Y₃Co₇Ni₂ (R3̄m) by r2SCAN => energy above the hull (EAH) 53 meV/atom, crystal binding energy relative to isolated atoms 4.69 eV atom⁻¹, electronic density of states at the Fermi level N(E_F) 0.87 per eV per atom, unrenormalized Sommerfeld coefficient γ_0 24.6 mJ/(mol K²), calculated density 7.61 g cm⁻³
BaLa₃Mn₄O₁₂ (Im3̄m) by r2SCAN+U => energy above the hull (EAH) 7 meV/atom, electronic density of states at the Fermi level N(E_F) 0.08 per eV per atom, unrenormalized Sommerfeld coefficient γ_0 3.8 mJ/(mol K²), calculated density 6.72 g cm⁻³
Mg₆In₂N (P4/mmm) by r2SCAN => energy above the hull (EAH) 36 meV/atom, crystal binding energy relative to isolated atoms 2.52 eV atom⁻¹, electronic density of states at the Fermi level N(E_F) 0.29 per eV per atom, unrenormalized Sommerfeld coefficient γ_0 6.30 mJ/(mol K²), calculated density 3.78 g cm⁻³
Fe3Rh4Pt (Pmma) by r2SCAN => energy above the hull (EAH) 88 meV/atom, crystal binding energy relative to isolated atoms 5.31 eV atom⁻¹, electronic density of states at the Fermi level N(E_F) 0.76 per eV per atom, unrenormalized Sommerfeld coefficient γ_0 14.24 mJ/(mol K²), calculated density 11.86 g cm⁻³, E_form (SOC) -0.135 eV atom⁻¹
YSc₃Fe (Pm3̄m) by r2SCAN => energy above the hull (EAH) 168 meV/atom, crystal binding energy relative to isolated atoms 4.06 eV atom⁻¹, electronic density of states at the Fermi level N(E_F) 1.01 per eV per atom, unrenormalized Sommerfeld coefficient γ_0 11.85 mJ/(mol K²), calculated density 3.85 g cm⁻³
V₅W₅Cr₂ (C2/m) by r2SCAN => energy above the hull (EAH) 62 meV/atom, crystal binding energy relative to isolated atoms 5.85 eV atom⁻¹, electronic density of states at the Fermi level N(E_F) 0.64 per eV per atom, unrenormalized Sommerfeld coefficient γ_0 18.0 mJ/(mol K²), calculated density 12.57 g cm⁻³, E_form (SOC) 0.004 eV atom⁻¹
RhSb2 (P21/c), -2.4% uniaxial strain along [100] by PBEsol+DMFT => Sommerfeld constant 0.390 mJ/(mol K²)
V2GaC (P63/mmc), -2.4% biaxial strain in the (10-10) plane by PBEsol+DMFT => Sommerfeld constant 6.424 mJ/(mol K²)
Ba₃FeWN₅ (C2/m) by PET-OMat, harmonic, on a structure that the potential relaxed and DFT didn't => MLIP ratio of the top to the bottom of the first phonon gap (1 if gapless) 1.05, zero-point energy from a machine-learned potential 51.5 meV/atom, vibrational entropy at 298 K from a machine-learning potential 289 J/(mol K)
Sr2ZnCoO4 (P3121) by PET-OMat, harmonic, at constant volume, on a structure that the potential relaxed and DFT didn't => harmonic heat capacity at 298 K by a learned potential 172.0 J/(mol K)
amorphous HZO (Zr:Hf = 66:34) by r2SCAN+rVV10 (remark: a learned potential made the glass) => phonon contribution to the entropy at 300 K 2.31 k_B per atom, zero-point energy 68.1 meV/atom
Ta2NiRh2 (Cmc21) by r2SCAN => energy above the hull (EAH) 66 meV/atom, crystal binding energy relative to isolated atoms 6.72 eV atom⁻¹, electronic density of states at the Fermi level N(E_F) 0.44 per eV per atom, unrenormalized Sommerfeld coefficient γ_0 5.20 mJ/(mol K²), calculated density 13.88 g cm⁻³, E_form (SOC) -0.438 eV atom⁻¹
TiCoIrAl (P4₂22), at the lattice parameters of TiCoNiAl by PBEsol+DMFT => Sommerfeld constant 14.092 mJ/(mol K²)
Sc₂Ag₂Zn₁₅ (R3̄m) by r2SCAN => energy above the hull (EAH) 4 meV/atom, crystal binding energy relative to isolated atoms 2.09 eV atom⁻¹, electronic density of states at the Fermi level N(E_F) 0.36 per eV per atom, unrenormalized Sommerfeld coefficient γ_0 16.0 mJ/(mol K²), calculated density 7.37 g cm⁻³
Sb₄As₃Se (Pm) by r2SCAN+rVV10 => energy above the hull (EAH) 76 meV/atom, crystal binding energy relative to isolated atoms 2.88 eV atom⁻¹, electronic density of states at the Fermi level N(E_F) 0.36 per eV per atom, unrenormalized Sommerfeld coefficient γ_0 6.72 mJ/(mol K²), calculated density 6.39 g cm⁻³, E_form (SOC) 0.009 eV atom⁻¹
C40 MoSi₂ by PBEsol => lowest zone-centre optic mode frequency (negative when imaginary) 193.2 cm⁻¹, mean linear expansion coefficient α at 300 K 6.892 ppm/K, linear thermal expansion coefficient perpendicular to the c axis at 300 K 7.662 ppm/K, linear thermal expansion coefficient parallel to the c axis at 300 K 5.352 ppm/K, overall Grueneisen parameter (T = 300 K) 1.730, heat capacity C_p at 300 K 63.90 J/(mol K); vs measured: MoSi2 (C11b, I4/mmm): linear thermal expansion coefficient 8.12 10⁻⁶/K; MoSi2 (I4/mmm): linear thermal expansion coefficient 9.4 10⁻⁶/K (along c), heat capacity 64.8 J/(mol K) (303 K, 97.8% MoSi2, with Fe2O3 and SiO2 impurities); MoSi2 (tetragonal, I4/mmm): linear thermal expansion coefficient 8.25 10⁻⁶/K (in the basal plane, 293 to 1343 K)